DFT results

CaCo$_2$AlSi$_2$ (Cmcm) was studied in r2SCAN meta-GGA, where its shear modulus equals 91 GPa and its Young's modulus equals 218 GPa.
Within r2SCAN meta-GGA, TiV2Tc2Ru (Cmmm) is found to have a shear modulus of 127 GPa and a Young's modulus of 328 GPa.
TiVN2 (Fd-3m) was studied in DFT (PBEsol), where its shear modulus equals 203 GPa and its Young's modulus equals 503 GPa.
Sc$_3$RuGa$_2$ (P4/mmm) was studied in r2SCAN meta-GGA, where its shear modulus equals 61.3 GPa, its Young's modulus equals 154 GPa, its Poisson ratio equals 0.25, its density equals 5.82 g/cm³, its hydrostatic bulk modulus equals 103 GPa and its universal anisotropy index equals 0.47.
Within r2SCAN meta-GGA, La2Mn3FeSi4 (P-4m2) is found to have a shear modulus of 73.5 GPa, a Young's modulus of 174 GPa, a Poisson ratio of 0.18, a density of 5.65 g/cm³, a hydrostatic bulk modulus of 91.4 GPa and a universal anisotropy index of 0.21.
Within r2SCAN meta-GGA, KMo$_3$N$_4$ (P$\bar{3}$m1) is found to have a shear modulus of 137 GPa and a Young's modulus of 344 GPa.
Within r2SCAN meta-GGA, Ti4ZnGa3 (Fmmm) is found to have a shear modulus of 69.2 GPa, a Young's modulus of 176 GPa, a Poisson ratio of 0.27, a density of 6.30 g/cm³, a hydrostatic bulk modulus of 127 GPa and a universal anisotropy index of 1.2.
Pb$_2$VO$_2$(SeO$_3$)$_2$Cl (P2$_1$) was studied in r2SCAN meta-GGA, where its shear modulus equals 25 GPa and its Young's modulus equals 61 GPa.